DFT results

| formula | space group | system | method | result |
|---|---|---|---|---|
| hexagonal Na<sub>2</sub>FeSc<sub>3</sub>O<sub>7</sub> | P6<sub>3</sub>/mmc, No. 194 | - | r2SCAN+U | density 3.84 g cm⁻³; formation energy with respect to competing phases 29 meV/atom |
| tetragonal Al<sub>2</sub>BP<sub>2</sub>As | I-4m2, No. 119 | biaxially strained by -2.4% in the (001) plane | DFT-LDA | theoretical E<sub>gap</sub> 0.51 eV |
| tetragonal ZnIn<sub>2</sub>CrF<sub>6</sub> | I4/mmm, No. 139 | - | r2SCAN+U | theoretical direct band gap 1.86 eV |
| hexagonal YTaB<sub>4</sub> | P6/mmm, No. 191 | - | DFT (r2SCAN) | compression modulus 233 GPa |